Calculated properties

- BaSmFe2O5 in P4/mmm: r²SCAN+U mean electron effective mass 7.70 m_e
- monoclinic MgLiBrCl$_2$ in P2$_1$/m, #11: r²SCAN+rVV10 calculated band gap 5.8 eV
- Mg3Ir2PtIn3 in P-62m: PBEsol calculated band gap 0.0 eV
- TaRu(101) [P4/mmm] grown on AuZn(110) [Pm-3m]: r²SCAN+rVV10 work of separation 3.52 J/m², shortest distance across 2.76 Å, contact potential -0.36 eV
- Cr4Zn2CN in P-3m1: PBEsol+DMFT largest lasting moment of a d shell in the paramagnet 0.731 μB, largest instantaneous moment of a d shell 2.186 μB, mass enhancement of the quasiparticles 1.579
- monoclinic ScSbSe$_3$ in P2$_1$/m, #11, interstitial hydrogen atom, at the defect's most favorable μ limit: r²SCAN+rVV10 with HSE06 band edges formation energy with Fermi level at valence band top (charge +1) 1.26 eV, formation energy with Fermi level at valence band top (charge -1) 2.23 eV
- NbIr in P4/mmm: B3LYP formation energy -0.7 eV/atom
- SnSe$_2$/W$_{0.75}$Mo$_{0.25}$S$_2$ vdW heterojunction: r²SCAN+rVV10 binding energy 15.11 meV/Å², spacing 3.449 Å, interface dipole -0.009 eV
- tetragonal Cs$_2$GeI$_2$Br$_2$ in I4/mmm, #139: r²SCAN+rVV10 hole mass (in the ab plane) 0.15 m_e
- tetragonal PdNiPt$_5$Si$_2$ in I-4m2, #119, under biaxial strain of -0.5% in the (001) plane: r2SCAN lattice constant a 3.869 Å, lattice constant c 19.00 Å, density 13.97 g/cm³, mean distance to the nearest neighbour 2.429 Å, shortest distance from Si to its first shell of neighbours 2.384 Å, longest distance from Si to its first shell of neighbours 2.412 Å
- BaZnZr2N4 in Cmcm: r2SCAN energy above hull 0.0 meV/atom, cohesive energy 5.59 eV/atom, density 6.59 g/cm³
- ZrSeTe in I212121: TPSS (remark: doubtful: it includes the strain energy of another functional's geometry) formation energy -0.8 eV/atom
- hexagonal Ni$_2$CaSi in P6$_3$/mmc, #194, neutral vacancy on the calcium sublattice, Ca-rich conditions: r2SCAN formation energy 3.2 eV
- rhombohedral Sn$_2$Ag$_{15}$Ba$_2$ in R-3m, #166: r2SCAN reflectance (450 nm) 65 %, reflectance (550 nm) 71 %, reflectance (633 nm) 74 %, reflectance (650 nm) 74 %
- MgHfO3 in R3c: r2SCAN (remark: signs depend on the cell's orientation) ions' part of the Pockels coefficient (r33) 5.41 pm/V, ions' part of the Pockels coefficient (r22) -1.12 pm/V, ions' part of the Pockels coefficient (r51) 0.92 pm/V, ions' part of the Pockels coefficient (r13) -0.54 pm/V
- L10 MnPd in P4/mmm: r2SCAN states at the Fermi level per eV per atom of its element (Mn 3d) 0.051, states at the Fermi level per eV per atom of its element (Pd 4d) 0.028
- Hf2Pd6Au in C2/m: r2SCAN quadrupole coupling size (Hf) 333 MHz
- rhombohedral IrBaNa in R-3m, #166: r2SCAN plasma frequency 3.22 eV, rms Fermi velocity 4.95 ×10⁵ m/s, resistivity times mean free path 25.6 ×10⁻¹⁶ Ω m², lowest plasma frequency 0.43 eV, highest plasma frequency 3.93 eV, resistivity times mean free path along best axis 17.2 ×10⁻¹⁶ Ω m²
- orthorhombic TcFeNa$_2$F$_8$ in Cmmm, #65: r²SCAN+U field gradient Vzz (Na) 0.65 ×10²¹ V/m², field gradient's asymmetry (Na) 0.21, quadrupole coupling size (Na) 1.62 MHz, highest NQR line (Na) 0.817 MHz, field gradient Vzz (Fe) 6.15 ×10²¹ V/m², field gradient's asymmetry (Fe) 0.84
- tetragonal In$_5$AgTe$_8$ in P-42m, #111: r²SCAN+rVV10 volume 35 Å³/atom
- TaPt3 on InGaAs2(001): r2SCAN interface energy 1.07 J/m²
- orthorhombic CrV$_{12}$Ge$_3$ in Pmmm, #47: r2SCAN states at the Fermi level 0.87 per eV per atom
- Fe$_{0.7}$Cr$_{0.15}$B$_{0.15}$ metallic glass: r2SCAN (remark: a learned potential made the glass) density 7.26 g/cm³
- tetragonal TiHf$_2$N$_3$ in I4/mmm, #139, interstitial phosphorus atom: r2SCAN binding energy of one added P atom -5.22 eV, volume that one added P atom takes up 19.3 Å³, change of the cell's net moment with one P atom added 0.00 μB